{"compound": "Cs2LiAlF6", "space_group": "P-3m1", "method": "r2SCAN meta-GGA", "crystal density [g/cc]": 4.16, "E_hull (compound itself excluded from the hull) [meV atom⁻¹]": -16, "cohesive energy (E_coh) [eV/atom]": 4.64}